* monoclinic MgGaAlSe₂Te₂ (C2): PET-MAD-S 1.6 (machine-learned potential) cell volume (Z = 2) 406.3 Å³
* trigonal Hg₃Mg₃SeTe₅ (P3m1): r2SCAN cell volume (12 atoms) 401.0 Å³